Computed values

Task: estimate the r²SCAN result for Pd₃SiTe₅ (space group P31m).
Answer: cell volume V 221.3 Å³, number of atoms in the cell 9 and volume per atom 24.59 Å³

Task: estimate the GGA-PBEsol result for FeIrNi₆ (space group P4/mmm).
Answer: unit cell volume 88.48 Å³ and number of atoms in the cell 8

Task: estimate the HSE result for As₂BiLa₃ (space group Immm).
Answer: unit cell volume 381.3 Å³ and number of atoms in the cell 12

Q: What does GGA-PBE give for L21 Pd₂SnTm?
A: The conventional cell volume (Z = 4) is 306.4 Å³.